Simulation summary

compound; symmetry; functional; remark; result
Ba4PI5; C2/m; PBEsol; -; "volume of the unit cell (Z = 2) 920.2 Å³; volume per atom 46.01 Å³"
hafnium niobium oxide Hf3NbO8; P-4m2; MS2; -; "cell volume 130.1 Å³; number of atoms in the cell 12"
SrSiB2N4; P31c; r²SCAN; -; cell volume (16 atoms) 163.4 Å³
TiMoC2; R3m; r²SCAN; -; unit cell volume (hexagonal axes, 12 atoms) 123.1 Å³
tungsten sulfide WS3; P4/nmm; PBE; -; cell volume V (Z = 2) 265.2 Å³
La2NiSn4; Amm2; r²SCAN; -; volume of the conventional unit cell (Z = 2) 369.4 Å³
breithauptite (NiSb); -; r²SCAN; -; "unit cell volume 68.48 Å³; number of atoms in the cell 4; volume per atom 17.12 Å³"
gold iridium sulfide AuIrS2; P2/c; r²SCAN; -; unit cell volume (8 atoms) 149.4 Å³
FeIr3 intermetallic; P63/mmc; HSE06; not the ground state; "unit cell volume 110.4 Å³; number of formula units Z 2"
rubidium silver nickel chloride Rb3Ag2NiCl8; P-3m1; r2SCAN+U+rVV10; -; volume of the conventional unit cell (Z = 1) 385.7 Å³
barium tantalum oxide BaTaO3; Pm-3m; PBEsol; -; "conventional cell volume 67.45 Å³; number of atoms in the cell 5; volume per atom 13.49 Å³"
LaRhZn; P-62m; r²SCAN; -; "unit cell volume (Z = 3) 186.0 Å³; volume per atom 20.67 Å³"
anti-CdI2-type Ag2O; -; PET-MAD-S 1.6 (machine-learned potential); -; "volume of the unit cell 42.44 Å³; number of atoms in the cell 3; volume per atom 14.15 Å³"
In2GaAlN4; I-42m; PBE; -; "unit cell volume 215.3 Å³; number of atoms in the cell 16"
bismuth iron oxide BiFeO3; R3m; MACE-MPA-0 (machine-learned potential); -; "unit cell volume (hexagonal axes) 205.6 Å³; number of atoms in the cell 15"
ScIn(BO3)2; R-3; r²SCAN; -; "unit cell volume (hexagonal axes) 307.5 Å³; number of formula units Z 3"
potassium strontium zirconium oxide KSrZr2O6; P4/mmm; r²SCAN; -; volume of the unit cell (10 atoms) 144.4 Å³
magnesium zinc selenide MgZn2Se3; P31m; OFR2; -; "volume of the unit cell 281.0 Å³; number of formula units Z 2; volume per atom 23.41 Å³"
lithium hafnium oxide Li8HfO6; R-3; PBEsol; -; "unit cell volume (hexagonal axes) 393.1 Å³; number of formula units Z 3"
niobium molybdenum platinum telluride NbMo2PtTe8; P2/m; rev-vdW-DF2; -; "unit cell volume 315.7 Å³; number of formula units Z 1; volume per atom 26.31 Å³"
akimotoite (MgSiO3); R-3; PBEsol; -; "unit cell volume (hexagonal axes) 265.1 Å³; number of formula units Z 6"
titanium tantalum carbide TiTa5C6; P-3m1; rSCAN; -; unit-cell volume (Z = 1) 131.2 Å³
magnesium tin nitride MgSnN2; P-4m2; HSE06; -; conventional cell volume (Z = 1) 55.16 Å³
GaAsP2Te6; R3; r2SCAN+rVV10; -; "cell volume (hexagonal axes) 908.0 Å³; number of formula units Z 3"
magnesium vanadium oxide MgV3O4; Pm-3m; r2SCAN+U; -; unit cell volume (8 atoms) 79.52 Å³
Cu2CdSiTe2S2; C2; r²SCAN; -; unit cell volume (Z = 2) 370.9 Å³
sodium aluminum silicide NaAlSi; P4/nmm; PBEsol; -; "unit cell volume 122.9 Å³; number of formula units Z 2"
CdPtSeO6; P-31c; r2SCAN+rVV10; -; conventional cell volume (18 atoms) 208.6 Å³
Pt4AuNi5 intermetallic; P4/mmm; LDA; doubtful; "unit cell volume 126.4 Å³; number of atoms in the cell 10; volume per atom 12.64 Å³"
scandium aluminum nitride Sc3AlN; Cmmm; LDA; -; "unit cell volume (20 atoms) 326.9 Å³; volume per atom 16.35 Å³"
Ir2SiS3; P21; r2SCAN+rVV10; -; "conventional cell volume (12 atoms) 184.0 Å³; volume per atom 15.33 Å³"
AlB3As4; Cm; PBEsol; -; unit cell volume (16 atoms) 251.4 Å³